| Crystal | Symmetry | Functional | Result |
|---|---|---|---|
| CuB2O4 | P21/c | DFT-r2SCAN | volume of the conventional unit cell 129.1 Å³; number of formula units Z 2; volume per atom 9.220 Å³ |
| As2 Au1 Pt1 | P$\bar{3}$m1 | DFT-PBEsol | volume of the unit cell 75.48 Å³; number of formula units Z 1; volume per atom 18.87 Å³ |
| Mg3 Se2 Sn1 Te2 | Pmmm | DFT-r2SCAN | unit-cell volume (8 atoms) 202.7 Å³ |
| Ga1 In3 P4 | P$\bar{4}$3m | DFT (LDA) | unit-cell volume 187.3 Å³; number of formula units Z 1 |
| C15 ZrZn2 | Fd-3m | DFT-PBEsol | unit cell volume (24 atoms) 386.8 Å³ |
| iron(III) titanate | C2/c | DFT-r2SCAN | conventional cell volume 331.2 Å³; number of formula units Z 4 |
| Br8 Cd1 Mg3 | R$\bar{3}$m | r2SCAN+rVV10 | cell volume (hexagonal axes) 979.2 Å³; number of atoms in the cell 36 |
| Ca1 S4 Ti2 | P2/m | r2SCAN+rVV10 | unit cell volume (Z = 1) 139.7 Å³; volume per atom 19.95 Å³ |
| magnesium carbonate | P321 | DFT-PBEsol | volume of the conventional unit cell 141.3 Å³; number of atoms in the cell 15 |
| Ge1 Si2 Ti2 V1 | Cmmm | DFT-PBEsol | volume of the unit cell (12 atoms) 168.5 Å³ |
| Mg4La2ZnHg3 | Amm2 | DFT-PBEsol | unit-cell volume (20 atoms) 482.1 Å³ |
| InN | F-43m | LAK | conventional cell volume (Z = 4) 130.0 Å³ |
| CrTiNbN3 | P3m1 | PET-OMat-S (machine-learned potential) | unit cell volume (Z = 2) 117.4 Å³; volume per atom 9.780 Å³ |
| CaLaFeWO6 | P1 | r2SCAN+U | unit cell volume (Z = 2) 249.8 Å³ |
| As4 Ga4 S1 Zn1 | R3m | MACE-MPA-0 (machine-learned potential) | unit cell volume (hexagonal axes, 30 atoms) 691.9 Å³; volume per atom 23.06 Å³ |
| Au1 Eu1 Sn1 | Imm2 | DFT-r2SCAN | unit cell volume (60 atoms) 1517 Å³; volume per atom 25.28 Å³ |
| Cd1 Cu1 O3 Zn1 | P$\bar{3}$m1 | DFT-PBEsol | cell volume V 126.7 Å³; number of formula units Z 2 |
| As4 Ga3 Sb1 | P3m1 | GFN1-xTB (tight binding) | conventional cell volume (Z = 1) 202.1 Å³ |
| B2 In2 P3 Sb1 | R3m | DFT-HSE06 | conventional cell volume (hexagonal axes) 479.3 Å³; number of formula units Z 3 |
| Ti2TaMoRh2 | P4mm | HSE12s | unit cell volume (Z = 1) 93.60 Å³; volume per atom 15.60 Å³ |
| MgZn5O6 | Cm | rigid-ion Morse (force field) | cell volume (Z = 2) 280.8 Å³ |
| Ca1 Se3 Sn2 | P$\bar{3}$m1 | DFT-r2SCAN | volume of the unit cell 164.1 Å³; number of atoms in the cell 6 |
| S3 Se1 Sn2 | C2/m | r2SCAN+D3(BJ)-ATM | cell volume (24 atoms) 586.3 Å³; volume per atom 24.43 Å³ |
| ZrRuAs | P-62m | MACE-MPA-0 (machine-learned potential) | cell volume 149.6 Å³; number of formula units Z 3 |
| Na2 Pt1 Te1 | Cmcm | rev-vdW-DF2 | cell volume V 381.0 Å³; number of formula units Z 4 |
| Hg2 S1 Se1 | Pmn2$_{1}$ | PET-OMat-S (machine-learned potential) | unit cell volume 231.0 Å³; number of formula units Z 2 |
| Sc3CoNi2 | P4/mmm | BEEF-vdW | cell volume (Z = 1) 94.73 Å³ |
| Co4 Mn2 Y3 | I4$_{1}$/amd | DFT-r2SCAN | cell volume (Z = 4) 592.2 Å³ |
| Mg4TeSe3 | R3m | DFT-PBE | conventional cell volume (hexagonal axes) 687.7 Å³; number of atoms in the cell 24; volume per atom 28.65 Å³ |
| RbKZnTe | F-43m | AM05+U | conventional cell volume (16 atoms) 596.3 Å³ |
| C$_{26}$H$_{10}$N$_{4}$Se$_{4}$ | P$\bar{1}$ | r2SCAN+rVV10 | cell volume V 532.5 Å³; number of atoms in the cell 44 |
| Ba1 Fe2 K1 O6 | R$\bar{3}$m | r2SCAN+U | unit cell volume (hexagonal axes, 60 atoms) 759.0 Å³ |